{"compound": "HPRa", "space_group": "R3m", "method": "r2SCAN+rVV10", "1D u_rms(Ra) at 298 K [angstrom]": 0.117, "1D u_rms(P) at 298 K [angstrom]": 0.125, "1D u_rms(H) at 298 K [angstrom]": 0.204}
{"compound": "rhombohedral perovskite Cl₃CsGe", "method": "r2SCAN+rVV10", "1D u_rms(Cs) at 298 K [angstrom]": 0.200, "1D u_rms(Ge) at 298 K [angstrom]": 0.137, "1D u_rms(Cl) at 298 K [angstrom]": 0.208}